DFT results

At the DFT-r2SCAN level, MgSc2In (Pmmm) shows a cell volume of 90.60 Å³ and a number of atoms in the cell of 4. At the DFT-HSE06 level, cubic PbSe (Pm-3m, #221) shows a cell volume (2 atoms) of 52.81 Å³ and a volume per atom of 26.40 Å³. According to DFT-PBE, BaSrZr2O6 (Fm-3m) has a cell volume V of 590.8 Å³ and a number of formula units Z of 4. According to DFT-r2SCAN, triclinic Al<sub>3</sub>Ba<sub>3</sub>N<sub>5</sub> (P-1, #2) has a unit cell volume (22 atoms) of 356.6 Å³ and a volume per atom of 16.21 Å³. At the DFT (LDA) level, elpasolite BiKRb<sub>2</sub>F<sub>6</sub> shows a cell volume V of 802.4 Å³ and a number of formula units Z of 4. At the r2SCAN+rVV10 level, tetragonal BeMgTe<sub>2</sub> (I-42d, #122) shows a cell volume V of 439.0 Å³, a number of atoms in the cell of 16 and a volume per atom of 27.44 Å³. According to DFT-PBE, cubic Cr<sub>4</sub>FeNiS<sub>8</sub> (F-43m, #216) (remark: not the ground state; doubtful) has a unit-cell volume (56 atoms) of 963.0 Å³. At the DFT (LDA) level, rhombohedral Hg<sub>2</sub>TeS (R-3m, #166) shows a unit cell volume (hexagonal axes) of 276.7 Å³ and a number of formula units Z of 3. According to DFT-r2SCAN, Mg8Ir2Bi3 (Cmmm) has a unit cell volume of 596.4 Å³ and a number of atoms in the cell of 26. At the r2SCAN+rVV10 level, tetragonal GaInAs<sub>2</sub> (P-42c, #112) shows a unit cell volume of 402.6 Å³, a number of formula units Z of 4 and a volume per atom of 25.16 Å³. According to DFT-PBEsol, sanmartinite (WZnO<sub>4</sub>) has a cell volume of 131.6 Å³ and a number of atoms in the cell of 12. According to WC, tetragonal Zn<sub>2</sub>LaBaSr<sub>8</sub> (I4/mmm, #139) has a cell volume V (Z = 2) of 950.7 Å³ and a volume per atom of 39.61 Å³. According to r2SCAN+rVV10, YBiIrO5 (P-1) has a unit cell volume (Z = 4) of 420.8 Å³. At the HSE06+D3 level, orthorhombic MoSeTe (Pnnm, #58) shows a cell volume (12 atoms) of 270.1 Å³. According to DFT-r2SCAN, monoclinic NiPS (P2<sub>1</sub>/c, #14) has a volume of the unit cell of 190.1 Å³ and a number of formula units Z of 4. At the DFT (LDA) level, monoclinic Al<sub>2</sub>In<sub>3</sub>P<sub>5</sub> (C2/m, #12) shows a volume of the conventional unit cell of 365.6 Å³, a number of formula units Z of 2 and a volume per atom of 18.28 Å³.